Calculated properties

tetragonal spinel zinc germanate (at a temperature of 600 K) was studied in DFT-r2SCAN, where its frequency at which the normalised accumulated lattice thermal conductivity for 100 nm crystallites reaches 50% equals 68 1/cm and its frequency at which the normalised accumulated lattice thermal conductivity for 100 nm crystallites reaches 90% equals 177 1/cm.

Within r2SCAN+rVV10, tetragonal Al2BiSb (I-42d) (at T = 600 K) is found to have a median free path ℓ of the phonons that carry heat of 140 nm, a median speed of heat-carrying phonons of 2.0 km s⁻¹ and a median phonon lifetime (heat-carrying modes) of 69 ps.

Within DFT-PBEsol, a neutral Ti vacancy (VTi) (site 3 of 3) in Ru$_7$Nb$_2$Ta$_2$Ti$_3$ (Pm) (supercell of 28 atoms) is found to have a DOS near E$_F$ (about ±0.4 eV) of 0.652 states/eV per atom.

Within DFT-HSE06, Sc$_2$O$_2$S (scandium oxysulfide) (P-3m1) is found to have an optical permittivity ε$_{opt}$ of 5.35, an index of refraction (n) of 2.31, a double refraction of 0.012, a normal-incidence reflectance below the band gap of 0.157 and an optical polarizability of 9.55 Å³ per formula unit.